First-principles data

r2SCAN meta-GGA gives SrCa₂Zn₆ (P6/mmm) a color coordinate L* of 86, an a* (CIELAB colour) of 3, a CIE 1976 b* coordinate of 1 and a C* of 3.

PBEsol+DMFT gives a Sn substitutional on vanadium (Sn_V) in vanadium monoselenide (VSe) (Cmcm) (1 in every 16 substituted) a long-time d-shell moment in the paramagnet (maximum over sites) of 2.926 μ_B and a largest instantaneous d-electron local moment of 3.078 μ_B.

r2SCAN+rVV10 predicts that the (001) surface of In₂(O₂)F₄ (C2/m) has a surface semilocal ionization energy of 7.61 eV and a surface electron affinity (semilocal DFT) of 5.28 eV.

r2SCAN+rVV10 gives tetragonal ZrO₂(001) grown on Cu₂ZnGeSe₄(001) a work of separation W_sep of 0.36 J m⁻², a smallest cross-interface atomic separation of 2.09 angstrom and an interface dipole potential of -0.52 eV.